Computed values

cubic SnTa3 (Fm-3m)
functional: DFT (r2SCAN)
formation energy per atom: 0.15 eV/atom

rhombohedral SnPb3MgS5 (R3m)
functional: PET-OMAD-S (machine-learned potential)
formation energy per atom: -0.69 eV/atom

triclinic K3RbI4Br2Cl2 (P1)
functional: PET-MAD-S 1.6 (machine-learned potential)
formation energy per atom: -1.52 eV/atom

tetragonal Ni2MnV (P4/mmm)
functional: DFT (r2SCAN)
formation energy per atom: -0.25 eV/atom

hexagonal GaCo3 (P6_3/mmc)
functional: DFT (r2SCAN)
formation energy per atom: -0.01 eV/atom

BiCu(PO4)2 (P21/m)
functional: r2SCAN+U
formation energy per atom: -1.87 eV/atom

rhombohedral SbInSe2 (R-3m)
functional: DFT (LDA)
remark: doubtful: it includes the strain energy of another functional's geometry
formation energy per atom: -0.29 eV/atom

monoclinic Rh2Ni6Cr (C2/m)
functional: DFT (r2SCAN)
formation energy per atom: 0.00 eV/atom